Compound; Space group; System; Functional; Remark; Result
monoclinic cesium protactinium iridium oxide Cs2Pa3IrO12; C2/m, No. 12; -; r²SCAN; -; "zz component of the Cs electric-field-gradient tensor in its principal axis system 0.49 ×10²¹ V/m²; η of the EFG at Cs 0.07; Cs quadrupolar coupling constant C_Q (absolute value) 0.041 MHz; highest NQR transition frequency for Cs 0.009 MHz"
tetragonal La4Ni6Au2SiGe7; I-42m, No. 121; -; GGA-PBEsol; -; min. optical phonon freq. at Γ (imag. as negative) 62.17 cm^-1
tetragonal RbCsMgBrCl3; I4mm, No. 107; (001) in-plane biaxial strain of +3%; GGA-PBEsol; without LO-TO splitting; highest phonon wavenumber at q = 0 (without LO–TO splitting) 291 cm^-1
4H-SiC; P63mc; Cl on C's site next to Mg on Si's site; HSE; -; "E_b for (Cl(C)-Mg(Si))^{•} formed from Cl(C)^{•••} + Mg(Si)′′ (energy cost of separating the pair) 3.81 eV; E_b for (Cl(C)-Mg(Si))^{×} formed from Cl(C)^{••} + Mg(Si)′′ (energy cost of separating the pair) 3.16 eV; E_b for (Cl(C)-Mg(Si))′ formed from Cl(C)^{•} + Mg(Si)′′ (energy cost of separating the pair) 2.55 eV"